formula, symmetry, method, bulk over shear modulus, longitudinal sound speed [km/s], transverse sound speed [km/s], mean sound speed [km/s], Debye temperature [K], minimum lattice thermal conductivity [W/(m K)]
La3SbO7, P-1, r²SCAN, 2.21, 5.96, 3.17, 3.54, 425, 1.1